Simulation summary

RbGe2Br5 (Cmcm) / r2SCAN+rVV10 / mean Bader charge (Rb) 0.85 e / mean Bader charge (Ge) 1.00 e / mean Bader charge (Br) -0.57 e